DFT results

We ran r²SCAN on Cu3AsSe4 [P-43m] and found that its D_calc is 5.628 g/cm³, its average nearest-neighbor distance is 2.394 Å, its a-axis lattice constant is 5.556 Å and its mean separation ⟨d⟩ between selenium and its 4 closest neighbors is 2.407 Å. When Cu3AsSe4 (I-42m) is measured, the density is 5.74 g/cm³ (298 K, pycnometric). When Ba2MnO3 [C2/c] is calculated with r²SCAN+U, the D_calc is 5.86 g/cm³ and the energy relative to competing phases is -20 meV atom⁻¹. When amorphous Co83B12Cr5 is calculated with r²SCAN (remark: a learned potential made the glass; some cells are partly ordered), the material density is 8.45 g/cm³. We ran r²SCAN on Li8Sb2Te [Immm] and found that its D_calc is 3.35 g/cm³, its energy relative to competing phases is 23 meV atom⁻¹ and its energy of cohesion is 2.66 eV per atom. We ran r²SCAN on HgS [Pnma] and found that its D_calc is 7.46 g/cm³, its energy relative to competing phases is 21 meV atom⁻¹ and its energy of cohesion is 1.93 eV per atom. In experiments on HgS (cinnabar, P3121), the density is 8.1 g/cm³. In experiments on HgS (phase not stated), the cohesive energy is 2.04 eV per atom (298 K). We ran r²SCAN on NiPd2 [Immm] and found that its D_calc is 10.99 g/cm³.